When AuNiZn₂ (P4/mmm) is calculated with MACE-MPA-0 (machine-learned potential), the unit-cell volume (Z = 1) is 56.47 Å³.
We ran EAM (force field) on CoFe₃NiPd (Amm2) and found that its unit-cell volume is 145.5 Å³, its number of formula units Z is 2 and its volume per atom is 12.13 Å³.